r2SCAN+U+rVV10 gives monoclinic VB2F8 [C2/m] a u_rms(F) along a at 298 K of 0.141 Å, an rms displacement of F along the b axis at 298 K of 0.171 Å and a u_rms,∥c(F, 298 K) of 0.141 Å.
r2SCAN+rVV10 gives hexagonal ordered InTe0.5Se0.5 [P-6m2] a u_rms,∥c(In, 298 K) of 0.145 Å, an rms displacement of In perpendicular to c at 298 K of 0.124 Å, a u_rms,∥c(Te, 298 K) of 0.149 Å, an rms displacement of Te perpendicular to c at 298 K of 0.117 Å, a u_rms,∥c(Se, 298 K) of 0.138 Å and an rms displacement of Se perpendicular to c at 298 K of 0.113 Å.
DFT (r2SCAN) gives δ-Al3Pd2 a u_rms,∥c(Pd, 298 K) of 0.065 Å, an rms displacement of Pd perpendicular to c at 298 K of 0.069 Å, a u_rms,∥c(Al, 298 K) of 0.084 Å and an rms displacement of Al perpendicular to c at 298 K of 0.081 Å.
DFT (r2SCAN) gives La2Ag2O2TeSe [P4mm] a u_rms,∥c(Te, 298 K) of 0.097 Å, an rms displacement of Te perpendicular to c at 298 K of 0.099 Å, a u_rms,∥c(Se, 298 K) of 0.097 Å and an rms displacement of Se perpendicular to c at 298 K of 0.102 Å.
r2SCAN+U gives orthorhombic Sc2MnTeO8 [Cmmm] a u_rms(Mn) along a at 298 K of 0.053 Å, an rms displacement of Mn along the b axis at 298 K of 0.060 Å, a u_rms,∥c(Mn, 298 K) of 0.051 Å, a u_rms(Sc) along a at 298 K of 0.066 Å, an rms displacement of Sc along the b axis at 298 K of 0.073 Å and a u_rms,∥c(Sc, 298 K) of 0.053 Å.
r2SCAN+U gives corkite (PbFe3PO14SH6) a u_rms,∥c(Pb, 298 K) of 0.101 Å, an rms displacement of Pb perpendicular to c at 298 K of 0.180 Å, a u_rms,∥c(Fe, 298 K) of 0.085 Å, an rms displacement of Fe perpendicular to c at 298 K of 0.075 Å, a u_rms,∥c(H, 298 K) of 0.166 Å and an rms displacement of H perpendicular to c at 298 K of 0.137 Å.
DFT (r2SCAN) gives orthorhombic CuHoPbSe3 [Pnma] a u_rms(Pb) along a at 298 K of 0.197 Å, an rms displacement of Pb along the b axis at 298 K of 0.179 Å, a u_rms,∥c(Pb, 298 K) of 0.151 Å, a u_rms(Ho) along a at 298 K of 0.095 Å, an rms displacement of Ho along the b axis at 298 K of 0.086 Å and a u_rms,∥c(Ho, 298 K) of 0.108 Å.
r2SCAN+rVV10 predicts that monoclinic AgYSrSe3 [P21/m] has a u_rms(Y) along a at 298 K of 0.092 Å, an rms displacement of Y along the b axis at 298 K of 0.083 Å, a u_rms,∥c(Y, 298 K) of 0.096 Å, a u_rms(Se) along a at 298 K of 0.102 Å, an rms displacement of Se along the b axis at 298 K of 0.093 Å and a u_rms,∥c(Se, 298 K) of 0.096 Å.
DFT (r2SCAN) gives orthorhombic CuZrSi [Pnma] a u_rms(Zr) along a at 298 K of 0.058 Å, an rms displacement of Zr along the b axis at 298 K of 0.064 Å, a u_rms,∥c(Zr, 298 K) of 0.063 Å, a u_rms(Cu) along a at 298 K of 0.088 Å, an rms displacement of Cu along the b axis at 298 K of 0.071 Å and a u_rms,∥c(Cu, 298 K) of 0.071 Å.
DFT (r2SCAN) predicts that monoclinic neodymium orthoantimonate (NdSbO4) [P21/c] has a u_rms(O) along a at 298 K of 0.088 Å, an rms displacement of O along the b axis at 298 K of 0.082 Å and a u_rms,∥c(O, 298 K) of 0.078 Å.
DFT (r2SCAN) gives orthorhombic BiCu2O6P [Pnma] a u_rms(P) along a at 298 K of 0.070 Å, an rms displacement of P along the b axis at 298 K of 0.066 Å, a u_rms,∥c(P, 298 K) of 0.073 Å, a u_rms(O) along a at 298 K of 0.101 Å, an rms displacement of O along the b axis at 298 K of 0.094 Å and a u_rms,∥c(O, 298 K) of 0.089 Å.
DFT (r2SCAN) predicts that Na2Fe2OSe2 [I4/mmm] has a u_rms,∥c(Se, 298 K) of 0.094 Å and an rms displacement of Se perpendicular to c at 298 K of 0.093 Å.
r2SCAN+U gives tetragonal SnZrMnO6 [P42nm] a u_rms,∥c(O, 298 K) of 0.066 Å and an rms displacement of O perpendicular to c at 298 K of 0.077 Å.
r2SCAN+rVV10 predicts that hexagonal AgBaSb [P63/mmc] has a u_rms,∥c(Ba, 298 K) of 0.102 Å, an rms displacement of Ba perpendicular to c at 298 K of 0.105 Å, a u_rms,∥c(Ag, 298 K) of 0.139 Å, an rms displacement of Ag perpendicular to c at 298 K of 0.104 Å, a u_rms,∥c(Sb, 298 K) of 0.125 Å and an rms displacement of Sb perpendicular to c at 298 K of 0.086 Å.
r2SCAN+U gives monoclinic RuCoNaCl6 [C2] a u_rms(Ru) along a at 298 K of 0.100 Å, an rms displacement of Ru along the b axis at 298 K of 0.097 Å, a u_rms,∥c(Ru, 298 K) of 0.124 Å, a u_rms(Cl) along a at 298 K of 0.134 Å, an rms displacement of Cl along the b axis at 298 K of 0.129 Å and a u_rms,∥c(Cl, 298 K) of 0.150 Å.
DFT (r2SCAN) predicts that monoclinic SnZr2Ca3N6 [C2/m] has a u_rms(Ca) along a at 298 K of 0.068 Å, an rms displacement of Ca along the b axis at 298 K of 0.067 Å, a u_rms,∥c(Ca, 298 K) of 0.067 Å, a u_rms(Zr) along a at 298 K of 0.065 Å, an rms displacement of Zr along the b axis at 298 K of 0.065 Å and a u_rms,∥c(Zr, 298 K) of 0.062 Å.
DFT (r2SCAN) predicts that tetragonal Co2YB2 [I4/mmm] has a u_rms,∥c(Y, 298 K) of 0.065 Å, an rms displacement of Y perpendicular to c at 298 K of 0.067 Å, a u_rms,∥c(Co, 298 K) of 0.064 Å, an rms displacement of Co perpendicular to c at 298 K of 0.050 Å, a u_rms,∥c(B, 298 K) of 0.085 Å and an rms displacement of B perpendicular to c at 298 K of 0.065 Å.
r2SCAN+U+rVV10 gives tetragonal MoCs2BrCl5 [I4mm] a u_rms,∥c(Cl, 298 K) of 0.160 Å and an rms displacement of Cl perpendicular to c at 298 K of 0.160 Å.
DFT (r2SCAN) gives monoclinic InMgF5 [C2/c] a u_rms(F) along a at 298 K of 0.120 Å, an rms displacement of F along the b axis at 298 K of 0.120 Å and a u_rms,∥c(F, 298 K) of 0.125 Å.
DFT (r2SCAN) gives monoclinic Mg5CaSe6 [C2/m] a u_rms(Se) along a at 298 K of 0.089 Å, an rms displacement of Se along the b axis at 298 K of 0.089 Å and a u_rms,∥c(Se, 298 K) of 0.090 Å.
r2SCAN+rVV10 gives monoclinic Ta2FeS6 [Cm] a u_rms(Fe) along a at 298 K of 0.067 Å, an rms displacement of Fe along the b axis at 298 K of 0.069 Å, a u_rms,∥c(Fe, 298 K) of 0.085 Å, a u_rms(Ta) along a at 298 K of 0.064 Å, an rms displacement of Ta along the b axis at 298 K of 0.065 Å and a u_rms,∥c(Ta, 298 K) of 0.093 Å.
DFT (r2SCAN) gives tetragonal TiZnCu2S4 [I-42m] a u_rms,∥c(S, 298 K) of 0.101 Å and an rms displacement of S perpendicular to c at 298 K of 0.104 Å.
r2SCAN+U predicts that rhombohedral BaNiSe2O8 [R-3] has a u_rms,∥c(Ba, 298 K) of 0.120 Å, an rms displacement of Ba perpendicular to c at 298 K of 0.097 Å, a u_rms,∥c(Ni, 298 K) of 0.089 Å, an rms displacement of Ni perpendicular to c at 298 K of 0.077 Å, a u_rms,∥c(Se, 298 K) of 0.087 Å and an rms displacement of Se perpendicular to c at 298 K of 0.074 Å.
r2SCAN+rVV10 predicts that orthorhombic Er2BaSe4 [Pnma] has a u_rms(Ba) along a at 298 K of 0.098 Å, an rms displacement of Ba along the b axis at 298 K of 0.089 Å, a u_rms,∥c(Ba, 298 K) of 0.101 Å, a u_rms(Er) along a at 298 K of 0.093 Å, an rms displacement of Er along the b axis at 298 K of 0.085 Å and a u_rms,∥c(Er, 298 K) of 0.088 Å.